{"formula": "SnCdCu2STe3", "sg": "Cm", "xc": "PBEsol", "unit cell volume (Z = 2) [Å³]": 433.1, "volume per atom [Å³]": 27.07}
{"formula": "GaInZr2", "sg": "P4/mmm", "xc": "PBEsol", "cell volume V [Å³]": 78.84, "number of formula units Z": 1, "volume per atom [Å³]": 19.71}
{"formula": "NbBaSb2", "sg": "R-3m", "xc": "PET-OMAD-S (machine-learned potential)", "cell volume (hexagonal axes) [Å³]": 345.5, "number of atoms in the cell": 12}
{"formula": "PbS", "sg": "P63/mmc", "xc": "PBEsol", "unit cell volume (4 atoms) [Å³]": 104.1}
{"formula": "Tl3ZrBr6", "sg": "P21/c", "xc": "r²SCAN+rVV10", "cell volume (20 atoms) [Å³]": 664.8, "volume per atom [Å³]": 33.24}
{"formula": "Sn4Pd8Hf7Sb4", "sg": "I-4m2", "xc": "r²SCAN+rVV10", "volume of the conventional unit cell [Å³]": 993.6, "number of formula units Z": 2}
{"formula": "WVO5", "sg": "Amm2", "xc": "PET-OMat-S (machine-learned potential)", "unit cell volume (Z = 2) [Å³]": 185.9}
{"formula": "Fe2As", "sg": "P4/nmm", "xc": "revPBE", "unit cell volume [Å³]": 81.36, "number of formula units Z": 2}
{"formula": "Ga4Mn", "sg": "Im-3m", "xc": "PBE", "unit-cell volume [Å³]": 179.3, "number of formula units Z": 2}
{"formula": "CsHgBiF6", "sg": "P312", "xc": "LDA", "conventional cell volume [Å³]": 194.5, "number of formula units Z": 1}
{"formula": "SnCs2Sb2", "sg": "Ibam", "xc": "mBEEF", "cell volume [Å³]": 981.2, "number of atoms in the cell": 20}
{"formula": "GaAlLu2Zn2Se2Te6", "sg": "P1", "xc": "PBEsol", "volume of the conventional unit cell [Å³]": 436.1, "number of formula units Z": 1}
{"formula": "Co2W4Nb5Ta", "sg": "I4mm", "xc": "PBEsol", "cell volume [Å³]": 375.9, "number of formula units Z": 2}
{"formula": "hcp Sr", "xc": "PBEsol", "cell volume V (2 atoms) [Å³]": 104.9}
{"formula": "Al6BeO10", "sg": "P21/c", "xc": "optB88-vdW", "cell volume V [Å³]": 1204, "number of atoms in the cell": 136}
{"formula": "NbLu2LiO6", "sg": "Pmn21", "xc": "HSE06", "unit cell volume [Å³]": 256.0, "number of atoms in the cell": 20, "volume per atom [Å³]": 12.80}